First-principles data

MgGeB2O6 [C2/c], at a temperature of 300 K
functional: r2SCAN
lattice thermal conductivity within one 100 nm grain (a): 8.5 W/(m K)
lattice thermal conductivity within one 100 nm grain (b): 6.7 W/(m K)
lattice thermal conductivity within one 100 nm grain (c): 7.4 W/(m K)

Zn2AlO2N [Cmc21], at 600 K
functional: r2SCAN
lattice thermal conductivity within one 100 nm grain (a): 5.3 W/(m K)
lattice thermal conductivity within one 100 nm grain (b): 6.1 W/(m K)
lattice thermal conductivity within one 100 nm grain (c): 6.3 W/(m K)

double perovskite NdSr2SbO6, at a temperature of 600 K
functional: r2SCAN
lattice thermal conductivity within one 100 nm grain (a): 1.4 W/(m K)
lattice thermal conductivity within one 100 nm grain (b): 1.4 W/(m K)
lattice thermal conductivity within one 100 nm grain (c): 1.4 W/(m K)

vanadium monoxide [Pmmn], at a temperature of 600 K
functional: r2SCAN+U
lattice thermal conductivity within one 100 nm grain (a): 21 W/(m K)
lattice thermal conductivity within one 100 nm grain (b): 17 W/(m K)
lattice thermal conductivity within one 100 nm grain (c): 15 W/(m K)